r2SCAN meta-GGA gives NiPt6Cu5 (P2/m) a density of states at the Fermi level with spin-orbit coupling of 0.69 per eV per atom and a spin-orbit-corrected cohesive energy E_coh of 4.71 eV per atom. r2SCAN meta-GGA gives Sc10Ge3Sb3 (P-62m) a bulk resistivity times mean free path along the axis where the product is largest of 27.9 ×10⁻¹⁶ Ω m². r2SCAN meta-GGA predicts that Mo2CoNi6 (C2/m) has a magnitude of e²qQ/h at the Co site of 28.0 MHz and a highest-frequency Co NQR line of 6.00 MHz. LC-ωPBE predicts that delta-TaNO (-4.5% biaxial strain in the (001) plane, other dimensions held) has a theoretical energy band gap of 8.02 eV. Experiment gives unstrained TaNO (P21/c) a band gap of 2.5 eV (approximate value). MACE-MPA-0 (machine-learned potential) gives CdZnSnO4 (Pmma) (-2% uniaxial strain along [001]) a cell volume per atom of 13.3 A^3/atom. r2SCAN meta-GGA gives NaLi3Pa2S6 (C2/m) a nearest-neighbour bond length d(Pa–S) of 2.58 Å, a nearest-neighbour bond length d(Li–S) of 2.64 Å and a nearest-neighbour bond length d(Na–S) of 2.82 Å. r2SCAN+rVV10 predicts that Bi2AsSe (R-3m) has a stiffness matrix element C11 of 88.3 GPa, a stiffness matrix element C12 of 45.4 GPa, a stiffness matrix element C13 of 60.4 GPa, a stiffness matrix element C33 of 111 GPa, a stiffness matrix element C44 of 33.6 GPa and a stiffness matrix element C14 of 26.3 GPa. HSE06 hybrid DFT predicts that germanium antimonide (C2/m) has a theoretical minimum vertical gap between the valence and conduction bands of 0.60 eV. r2SCAN+rVV10 with HSE06 band edges predicts that SrSiO3(10-1) on Ba3As14(001) has a band offset VBM(film) − VBM(substrate) of -2.53 eV and a band offset CBM(film) − CBM(substrate) of 2.17 eV. r2SCAN + spin-orbit coupling gives SrCu2O4 (I4_1/a) a r2SCAN band gap with spin-orbit coupling of 1.02 eV. r2SCAN meta-GGA predicts that Ca4MgTe5 (R-3m) (at 3 GPa) has a hole effective mass (harmonic mean over directions) of 0.369 m₀. DFT (PBEsol) predicts that Mn2C (I4/mcm) has a lowest q = 0 optical phonon frequency ν_opt (minus sign if imaginary) of 109.5 1/cm. HSE06 hybrid DFT gives the point defect C_N in amorphous Al42.86N14.29O42.86 (at.%) (mean over sites) (remark: this method missed its lab check in oxides; a learned potential made the glass; often inside a band) a vertical transition level (+1 → +2) relative to the valence band maximum of -0.35 eV and an E_C − E_t, vertical transition +1 → +2 of 4.90 eV. r2SCAN+rVV10 with HSE06 band edges gives Sr on Tb's site in Sr2TbAlSe5 (Cmc21) (remark: further charges may be stable) an E_ZPL (electron capture, initial charge 0) of 2.08 eV, a Franck–Condon shift for electron capture at charge 0 of 0.42 eV, a mean energy of the phonons coupled to electron capture by a center of charge 0 of 21 meV, a lower bound on the electron–phonon coupling strength (Huang–Rhys S) for electron capture at defect charge 0 of 19.5, a classical CC-diagram barrier to nonradiative electron trapping by a defect of charge 0 of 1.67 eV and a peak photon energy emitted if electron capture by the 0 charge state is radiative of 1.67 eV. r2SCAN meta-GGA gives Ni5Pt6Zn (Immm) a V_zz(Zn) of -1.63 ×10²¹ V/m², an EFG asymmetry parameter η at the Zn site of 0.18, a magnitude of e²qQ/h at the Zn site of 4.82 MHz and a highest-frequency Zn NQR line of 1.44 MHz. rMS-RPBEl gives P2TeSeS (C2/m) a hole effective mass (harmonic mean over directions) of 0.427 m₀. r2SCAN meta-GGA gives HfMnP (Pnma) a bandwidth of spin-wave excitations of 379 meV. PBE0 gives the (Mg_Si + P_Si) complex in beta-trisilicon tetranitride (P6_3/m) a binding energy of the complex (energy cost of separating the pair) for (Mg_Si–P_Si) (q = +1) formed from Mg_Si (q = 0) + P_Si (q = +1) of 0.57 eV, a binding energy of the complex (energy cost of separating the pair) for (Mg_Si–P_Si) (q = 0) formed from Mg_Si (q = -1) + P_Si (q = +1) of 1.01 eV, a binding energy of the complex (energy cost of separating the pair) for (Mg_Si–P_Si) (q = -1) formed from Mg_Si (q = -2) + P_Si (q = +1) of 1.52 eV and a binding energy of the complex (energy cost of separating the pair) for (Mg_Si–P_Si) (q = -3) formed from Mg_Si (q = -2) + P_Si (q = -1) of -0.37 eV. r2SCAN+D4 gives Ag2Zn2AlGaTe6 (P1) a theoretical E_g^dir of 0.748 eV. r2SCAN meta-GGA predicts that CaYRhPd (P4mm) has a V_zz(Ca) of -0.79 ×10²¹ V/m², an EFG asymmetry parameter η at the Ca site of 0.00, a magnitude of e²qQ/h at the Ca site of 0.783 MHz, a highest-frequency Ca NQR line of 0.168 MHz, a V_zz(Y) of 1.19 ×10²¹ V/m² and an EFG asymmetry parameter η at the Y site of 0.00. r2SCAN meta-GGA gives Ba2Ti11O24 (P1) a ΔE_hull of 29 meV/atom, an E_coh of 6.68 eV per atom and a ρ_calc of 4.37 g/cm^3. HSE06 hybrid DFT predicts that Sr4V4O11 (C2/m) has a largest local moment of 1.49 Bohr magnetons, a magnetization of 0.00 T and a FM stabilisation energy against the most favourable competing order of -3 meV per magnetic atom. r2SCAN+rVV10 gives Ag2ThBr6 (Pnnm) a VBM-referenced center of mass of the occupied Br 4p partial DOS of -2.41 eV. r2SCAN meta-GGA predicts that tetragonal tungsten silicide has a u_rms,∥c(W, 298 K) of 0.041 Å, an rms vibrational amplitude of tungsten in a direction perpendicular to c at 298 K of 0.043 Å, a u_rms,∥c(Si, 298 K) of 0.053 Å and an rms vibrational amplitude of silicon in a direction perpendicular to c at 298 K of 0.060 Å.